When AgMnTi₂ [P4/mmm] is calculated with DFT-r2SCAN, the permittivity at 633 nm (ε1) is 4.7 and the permittivity at 633 nm (ε2) is 26.
When ZrCs₂Cl₆ [Fm3̄m] is calculated with r2SCAN+rVV10, the electron density of states mass is 8.6 m_e, the effective density of conduction states at 300 K is 6.3e+20 per cm³, the distance to the next conduction band is 0.00 eV, the hole mass is 2.4 m_e, the hole density of states mass is 8.8 m_e and the effective density of valence states at 300 K is 6.6e+20 per cm³.
We ran rSCAN on GaAlBP3 [P3m1] (+0.75% biaxial strain in the (0001) plane) and found that its computed band gap is 1.2 eV.
We ran r2SCAN+rVV10 on Sn₃K₂Cl₈ [C2/m] and found that its field gradient Vzz (K) is 0.74 ×10²¹ V/m², its field gradient's asymmetry (K) is 0.71, its quadrupole coupling size (K) is 1.08 MHz and its highest NQR line (K) is 0.583 MHz.
We ran HSE06+SOC on electrons in the conduction band of BiAg₂LaS₄ [P2/m] and found that its highest power factor over relaxation time (with a coefficient of at least 100 microvolt per K, 300 K) is 8.7 ×10¹⁰ W/(m K² s).
We ran DFT-HSE06 on BaZnF4 [Pnma] and found that its computed band gap is 7.0 eV.
When NbTi₆Hf [Amm2] is calculated with DFT-r2SCAN, the field gradient Vzz (Hf) is 6.12 ×10²¹ V/m², the field gradient's asymmetry (Hf) is 0.18, the quadrupole coupling size (Hf) is 499 MHz, the highest NQR line (Hf) is 107 MHz, the field gradient Vzz (Nb) is -1.83 ×10²¹ V/m² and the field gradient's asymmetry (Nb) is 0.61.
When the (100) facet of PdSr₂ [I4/mcm] (11.1 Å thin film) is calculated with DFT-PBEsol, the work function is 2.4 eV.
We ran DFT-r2SCAN on Pt₃Th₇ [P6₃mc] and found that its states at the Fermi level is 1.13 per eV per atom.
When AlZr₄Ge [P4/mcc] is calculated with DFT-r2SCAN, the mean Bader charge (Zr) is 0.74 e, the mean Bader charge (Al) is -1.35 e and the mean Bader charge (Ge) is -1.61 e.
We ran DFT-PBEsol on RbCN [Pmmn] and found that its transverse speed of sound in a polycrystal is 1.343 km/s and its elastic Debye temperature is 152.9 K.
When Pt₃CaP₂F₂ [C2/m] is calculated with DFT-r2SCAN, the density is 9.33 g/cm³, the energy above competing phases is 123 meV/atom, the cohesive energy is 5.27 eV/atom and the states at Fermi level is 0.24 per eV per atom.
When Fe₂CaGe₂ [C2/m] is calculated with DFT-r2SCAN, the volume is 17 Å³ per atom.
We ran HISS on Sc₂Se₃ [Pnma] and found that its volume is 21 Å³ per atom.
When Cu3O2(PO4) [Cmc21] is calculated with DFT-r2SCAN, the formation energy is -1.2 eV per atom.
When Pd₂SrGe₂ [I4/mmm] is calculated with DFT-r2SCAN, the plasma energy is 5.5 eV, the root mean square Fermi speed is 0.65 ×10⁶ m/s, the coupling weighted logarithmic mean phonon energy is 9.1 meV, the coupling weighted root mean square phonon energy is 12 meV, the lambda times mean square phonon energy is 120 meV² and the phonon energy below which half of lambda lies is 8.2 meV.